Computed values

Lu3Ni2Sn2 (space group Pbcm)
functional: DFT (PBE)
unit-cell volume (28 atoms): 588.3 Å³

Ag₄RuO₅ (space group P-1, #2)
functional: DFT (r2SCAN)
unit-cell volume (20 atoms): 287.4 Å³
volume per atom: 14.37 Å³

ordered Mg₀.₁₂₅Hg₀.₃₇₅Zn₀.₅S (space group R3m, #160)
functional: DFT (PBEsol)
unit-cell volume (hexagonal axes, 48 atoms): 1048 Å³

Ca₂ZrCrC₂N₂ (space group P6₃/mmc, #194)
functional: DFT (r2SCAN)
unit-cell volume: 201.6 Å³
number of atoms in the cell: 16

SnWS₄ (space group P-6m2, #187)
functional: r2SCAN+D3(BJ)
unit-cell volume: 121.2 Å³
number of atoms in the cell: 6

CrNiP (space group P-62m, #189)
functional: rVV10
unit-cell volume: 106.9 Å³
number of atoms in the cell: 9
volume per atom: 11.88 Å³

WRhNi2 (space group I4/mmm)
functional: AM05
unit-cell volume (Z = 2): 98.00 Å³

CoPt₇ (space group Fm-3m, #225)
functional: HISS
unit-cell volume (32 atoms): 475.0 Å³